Computed values

## AlGaY2 (Fm-3m)
r2SCAN results
small-sphere absorption in water over the 400–700 nm range: 11 μm²/μm³
small-sphere absorption in water over the 700–1350 nm range: 2.8 μm²/μm³

## Au11CaGe (C2/m)
r2SCAN results
small-sphere absorption in water over the 400–700 nm range: 24 μm²/μm³
small-sphere absorption in water over the 700–1350 nm range: 3.5 μm²/μm³

## Zn3TiZr12 (P4/mmm)
r2SCAN results
small-sphere absorption in water over the 400–700 nm range: 15 μm²/μm³
small-sphere absorption in water over the 700–1350 nm range: 3.6 μm²/μm³

## Ti3MoIr2 (Cmmm)
r2SCAN results
small-sphere absorption in water over the 400–700 nm range: 9.5 μm²/μm³
small-sphere absorption in water over the 700–1350 nm range: 2.5 μm²/μm³

## V4Hf3P4 (Immm)
r2SCAN results
small-sphere absorption in water over the 400–700 nm range: 14 μm²/μm³
small-sphere absorption in water over the 700–1350 nm range: 4.1 μm²/μm³

## ZnMg3Ca2 (P63/mmc)
r2SCAN results
small-sphere absorption in water over the 400–700 nm range: 25 μm²/μm³
small-sphere absorption in water over the 700–1350 nm range: 3.1 μm²/μm³

## TaHg2F6 (Cmmm)
r2SCAN+rVV10 results
small-sphere absorption in water over the 400–700 nm range: 33 μm²/μm³
small-sphere absorption in water over the 700–1350 nm range: 0.59 μm²/μm³

## ZnMg2Ca2 (R-3m)
r2SCAN results
small-sphere absorption in water over the 400–700 nm range: 23 μm²/μm³
small-sphere absorption in water over the 700–1350 nm range: 3.2 μm²/μm³

## Cu10LaSr (Pmmm)
r2SCAN results
small-sphere absorption in water over the 400–700 nm range: 26 μm²/μm³
small-sphere absorption in water over the 700–1350 nm range: 3.9 μm²/μm³

## La2Co3RuP4 (P-4m2)
r2SCAN results
small-sphere absorption in water over the 400–700 nm range: 16 μm²/μm³
small-sphere absorption in water over the 700–1350 nm range: 5.5 μm²/μm³

## Cu2Sc3 (P4/mbm)
r2SCAN results
small-sphere absorption in water over the 400–700 nm range: 28 μm²/μm³
small-sphere absorption in water over the 700–1350 nm range: 5.1 μm²/μm³

## Al8Ag3Y3 (Immm)
r2SCAN results
small-sphere absorption in water over the 400–700 nm range: 11 μm²/μm³
small-sphere absorption in water over the 700–1350 nm range: 3.6 μm²/μm³

## Zn2Ag4MgCa (R-3m)
r2SCAN results
small-sphere absorption in water over the 400–700 nm range: 27 μm²/μm³
small-sphere absorption in water over the 700–1350 nm range: 1.8 μm²/μm³

## InPt2Tb (P63/mmc)
r2SCAN results
small-sphere absorption in water over the 400–700 nm range: 22 μm²/μm³
small-sphere absorption in water over the 700–1350 nm range: 5.6 μm²/μm³

## Ga2In3Mg3 (C2/m)
r2SCAN results
small-sphere absorption in water over the 400–700 nm range: 4.7 μm²/μm³
small-sphere absorption in water over the 700–1350 nm range: 1.1 μm²/μm³

## TiV5C6 (C2/m)
r2SCAN results
small-sphere absorption in water over the 400–700 nm range: 12 μm²/μm³
small-sphere absorption in water over the 700–1350 nm range: 7.2 μm²/μm³

## AlPt5Sb (P4/mmm)
r2SCAN results
small-sphere absorption in water over the 400–700 nm range: 12 μm²/μm³
small-sphere absorption in water over the 700–1350 nm range: 2.2 μm²/μm³

## NiHo2Ge6 (Amm2)
r2SCAN results
small-sphere absorption in water over the 400–700 nm range: 13 μm²/μm³
small-sphere absorption in water over the 700–1350 nm range: 4.0 μm²/μm³

## PtMgGe (F-43m)
r2SCAN results
small-sphere absorption in water over the 400–700 nm range: 41 μm²/μm³
small-sphere absorption in water over the 700–1350 nm range: 2.4 μm²/μm³

## Ga2Cu6Ca (P4/mmm)
r2SCAN results
small-sphere absorption in water over the 400–700 nm range: 26 μm²/μm³
small-sphere absorption in water over the 700–1350 nm range: 3.1 μm²/μm³

## RhMn3Sc2Si4 (P-4m2)
r2SCAN results
small-sphere absorption in water over the 400–700 nm range: 15 μm²/μm³
small-sphere absorption in water over the 700–1350 nm range: 4.8 μm²/μm³

## Al4Ru (Cm)
r2SCAN results
small-sphere absorption in water over the 400–700 nm range: 9.4 μm²/μm³
small-sphere absorption in water over the 700–1350 nm range: 5.3 μm²/μm³

## In3Cu2PtLa3 (P-62m)
r2SCAN results
small-sphere absorption in water over the 400–700 nm range: 16 μm²/μm³
small-sphere absorption in water over the 700–1350 nm range: 5.7 μm²/μm³

## GaNi (P6/mmm)
r2SCAN results
small-sphere absorption in water over the 400–700 nm range: 21 μm²/μm³
small-sphere absorption in water over the 700–1350 nm range: 3.2 μm²/μm³

## PtPdY2 (Pmn21)
r2SCAN results
small-sphere absorption in water over the 400–700 nm range: 19 μm²/μm³
small-sphere absorption in water over the 700–1350 nm range: 6.9 μm²/μm³

## RhCr2B2 (Immm)
r2SCAN results
small-sphere absorption in water over the 400–700 nm range: 10 μm²/μm³
small-sphere absorption in water over the 700–1350 nm range: 2.8 μm²/μm³

## ZrScSi2 (Amm2)
r2SCAN results
small-sphere absorption in water over the 400–700 nm range: 13 μm²/μm³
small-sphere absorption in water over the 700–1350 nm range: 6.1 μm²/μm³

## Ti5TaC6 (C2/m)
r2SCAN results
small-sphere absorption in water over the 400–700 nm range: 9.7 μm²/μm³
small-sphere absorption in water over the 700–1350 nm range: 6.8 μm²/μm³

## LaRhCu (Imma)
r2SCAN results
small-sphere absorption in water over the 400–700 nm range: 12 μm²/μm³
small-sphere absorption in water over the 700–1350 nm range: 4.4 μm²/μm³

## Cu2LaSi2 (I4/mmm)
r2SCAN results
small-sphere absorption in water over the 400–700 nm range: 15 μm²/μm³
small-sphere absorption in water over the 700–1350 nm range: 6.9 μm²/μm³

## AlCo5 (Cmmm)
r2SCAN results
small-sphere absorption in water over the 400–700 nm range: 16 μm²/μm³
small-sphere absorption in water over the 700–1350 nm range: 4.4 μm²/μm³

## AlAuMgSc (F-43m)
r2SCAN results
small-sphere absorption in water over the 400–700 nm range: 17 μm²/μm³
small-sphere absorption in water over the 700–1350 nm range: 6.2 μm²/μm³